GaN, Cd substitutional on Ga next to an In substitutional on Ga (Cd_Ga–In_Ga) / HSE06 / pairing energy for Cd_Ga[+] + In_Ga[0] ⇌ (Cd_Ga–In_Ga)[+] (isolated defects minus complex) 0.01 eV / pairing energy for Cd_Ga[0] + In_Ga[0] ⇌ (Cd_Ga–In_Ga)[0] (isolated defects minus complex) -0.01 eV / pairing energy for Cd_Ga[-] + In_Ga[0] ⇌ (Cd_Ga–In_Ga)[-] (isolated defects minus complex) -0.06 eV
monoclinic HfO2 [P21/c], Nb on Hf's site next to S on O's site / HSE06 (remark: Nb_Hf–S_O(+7) may not be converged; the host may rearrange around S_O(+6); S_O(+6) may not be converged; a level of Nb_Hf–S_O may be missing) / pairing energy for Nb_Hf[+] + S_O[6+] ⇌ (Nb_Hf–S_O)[7+] (isolated defects minus complex) -1.40 eV